Tl2ReO6 (space group P42/mnm) | r²SCAN | conventional cell volume: 241.2 Å³ | number of atoms in the cell: 18 | volume per atom: 13.40 Å³